First-principles data

crystal & symmetry & system & functional & remark & result & lab value \\
\hline
intermetallic Ta₅Mo & P4/mmm & - & DFT-PBEsol & - & D(E) averaged from about 0.2 eV below to about 0.2 eV above EF 1.100 states/eV per atom & - \\
Heusler Co2MnGa & Fm-3m & +3% uniaxial strain along [111] & DFT-PBEsol & - & D(E) averaged from about 0.2 eV below to about 0.2 eV above EF 0.580 states/eV per atom; mean Fermi velocity ⟨vF⟩ 1.890 10⁵ m/s; spin polarisation of the electronic states near the Fermi level 72.49 %; maximum site-projected spin moment 2.670 Bohr magnetons; strain energy per atom 11.07 meV per atom; σ_uniaxial (tensile > 0) 10.13 GPa & unstrained Co2MnGa (L21, Fm-3m): ordered moment 3 μB (for Mn) \\
intermetallic Zr₂AuAl & I4/mmm & - & WC & - & D(E) averaged from about 0.2 eV below to about 0.2 eV above EF 0.974 states/eV per atom; mean Fermi velocity ⟨vF⟩ 3.967 10⁵ m/s & - \\
PdB & I41/amd & - & DFT (r2SCAN) & - & D(E) averaged from about 0.2 eV below to about 0.2 eV above EF 0.280 states/eV per atom & - \\
intermetallic PtPd₂Cu & Cmcm & (010)-oriented surface, 7.7 Å thin film & DFT (r2SCAN) & doubtful & D(E) averaged from about 0.2 eV below to about 0.2 eV above EF 1.335 states/eV per atom & - \\
intermetallic Ag₂CuAl₅ & Cmmm & (010) biaxial strain, ε = -0.75% & DFT-PBEsol & - & D(E) averaged from about 0.2 eV below to about 0.2 eV above EF 0.331 states/eV per atom; strain energy per atom 1.218 meV per atom; direction-averaged in-plane stress σip (positive for tension) -1.688 GPa & - \\
indium tin antimonide InSnSb & P6₃mc & (112̄0)-oriented surface, 8.5 Å thin film & SOGGA & - & D(E) averaged from about 0.2 eV below to about 0.2 eV above EF 0.341 states/eV per atom & - \\
TaSi & I41/amd & on the lattice of TaAl & hybrid DFT (HSE06) & - & D(E) averaged from about 0.2 eV below to about 0.2 eV above EF 0.535 states/eV per atom; mean Fermi velocity ⟨vF⟩ 5.835 10⁵ m/s & - \\
intermetallic HfZr₃Nb & P1̄ & (010)-oriented surface, 7.0 Å thin film & hybrid DFT (HSE06) & - & D(E) averaged from about 0.2 eV below to about 0.2 eV above EF 0.936 states/eV per atom & - \\
δ′-niobium mononitride & P6₃/mmc & -0.75% uniaxial strain parallel to [11̄00] & hybrid DFT (HSE06) & - & D(E) averaged from about 0.2 eV below to about 0.2 eV above EF 0.126 states/eV per atom; strain energy per atom 1.001 meV per atom; σ_uniaxial (tensile > 0) -4.194 GPa & - \\
titanium molybdenum tungsten carbide Ti₂Mo₃WC₃ & P3m1 & - & HSE12s+SOC & - & D(E) averaged from about 0.2 eV below to about 0.2 eV above EF 0.413 states/eV per atom & - \\
yttrium rhodium gallium silicide YRh₂GaSi & P4/nmm & (100)-oriented surface, 4.1 Å thin film & DFT (r2SCAN) & - & D(E) averaged from about 0.2 eV below to about 0.2 eV above EF 0.408 states/eV per atom & - \\